{"formula": "C10H16Cu2I2NP", "sg": "No. 2", "xc": "r2SCAN+rVV10", "cell volume per atom [Å³ per atom]": 11.4}
{"formula": "Tl3PrS3", "sg": "R-3", "xc": "HSE06", "cell volume per atom [Å³ per atom]": 32.7}